Computed values

Within r²SCAN+rVV10, KUS2 (R-3m) is found to have an absorption of a small sphere in water (400 to 700 nm) of 4.7 μm²/μm³ and an absorption of a small sphere in water (700 to 1350 nm) of 12 μm²/μm³.
Within r2SCAN, Pt$_9$VZr$_2$ (P4/mmm, #123) is found to have a formation energy of -0.90 eV/atom.